DFT results

Q: What does r2SCAN give for NaBrF6 (space group R-3)?
A: The ⟨V_Bader⟩(Na) is 8.4 Å³, the ⟨V_Bader⟩(Br) is 9.0 Å³ and the ⟨V_Bader⟩(F) is 16.3 Å³.